Task: estimate the PBE+U result for NaScVO4 (Pmc21).
Answer: cell volume V (28 atoms) 313.3 Å³

Q: What does rVV10 give for AuPSeS (P1)?
A: The unit cell volume is 194.0 Å³ and the number of atoms in the cell is 8.

Q: What does r²SCAN give for TlCdSbS3 (Pmn21)?
A: The unit cell volume is 699.1 Å³, the number of formula units Z is 4 and the volume per atom is 29.13 Å³.

Task: estimate the r2SCAN+rVV10 result for NiTa4Te4 (P4/mcc).
Answer: unit cell volume 522.2 Å³ and number of atoms in the cell 18

Q: What does r²SCAN give for LaTiSi (P4/nmm)?
A: The unit cell volume (Z = 2) is 140.3 Å³.

Task: estimate the r2SCAN+U result for Ni3VO5 (P-1).
Answer: conventional cell volume 358.9 Å³ and number of atoms in the cell 36

Q: What does MACE-MPA-0 (machine-learned potential) give for CdSnS2 (P4/mmm)?
A: The unit cell volume (4 atoms) is 91.49 Å³.

Task: estimate the PET-OMat-S (machine-learned potential) result for In4AsSb2P (Pm).
Answer: unit cell volume 258.1 Å³, number of formula units Z 1 and volume per atom 32.26 Å³

Q: What does PET-OMat-S (machine-learned potential) give for Au (Im-3m)?
A: The unit cell volume (2 atoms) is 36.01 Å³.

Q: What does r2SCAN+D3(BJ) give for SrCdAsI (R-3m)?
A: The volume of the conventional unit cell (hexagonal axes) is 774.2 Å³ and the number of atoms in the cell is 24.

Q: What does r2SCANh give for scheelite-type BaMoO4 (I41/a)?
A: The unit cell volume is 400.3 Å³ and the number of atoms in the cell is 24.

Task: estimate the r²SCAN result for NiTaN2 (R-3m).
Answer: conventional cell volume (hexagonal axes, Z = 3) 147.1 Å³ and volume per atom 12.26 Å³

Task: estimate the r2SCAN+D3(BJ) result for W3ZrS7Te (P3m1).
Answer: unit-cell volume (12 atoms) 237.4 Å³

Q: What does SevenNet-l3i5 (machine-learned potential) give for ellisite (Tl3AsS3)?
A: The unit cell volume (hexagonal axes) is 612.7 Å³ and the number of atoms in the cell is 21.

Task: estimate the r²SCAN result for double perovskite NaGdMgWO6.
Answer: volume of the conventional unit cell 231.4 Å³ and number of formula units Z 2

Task: estimate the GGA-PBEsol result for RhPd2Al2Bi (P4/nmm).
Answer: unit cell volume 202.0 Å³ and number of atoms in the cell 12

Q: What does EAM (force field) give for FeCo3Pt (P21/m)?
A: The cell volume V (Z = 2) is 117.2 Å³.

Q: What does GGA-PBEsol give for Zr4SiN3 (P2/m)?
A: The cell volume V (Z = 1) is 110.0 Å³.

Q: What does r²SCAN give for AlRuO3 (P21212)?
A: The unit-cell volume (Z = 4) is 184.6 Å³ and the volume per atom is 9.230 Å³.

Q: What does HSE give for Ba3Ta2O8 (R-3m)?
A: The unit cell volume (hexagonal axes, Z = 3) is 686.8 Å³.

Q: What does BEEF-vdW give for TiAg3 (I4/mmm)?
A: The unit cell volume (8 atoms) is 144.0 Å³ and the volume per atom is 18.00 Å³.

Task: estimate the r²SCAN result for La2In3Ge3 (Pmmm).
Answer: unit cell volume 195.5 Å³, number of formula units Z 1 and volume per atom 24.44 Å³

Task: estimate the r²SCAN result for MoAlSi (C2).
Answer: cell volume 255.1 Å³ and number of formula units Z 6

Q: What does r²SCAN give for TbPd2P2 (P-3m1)?
A: The volume of the conventional unit cell is 89.50 Å³ and the number of atoms in the cell is 5.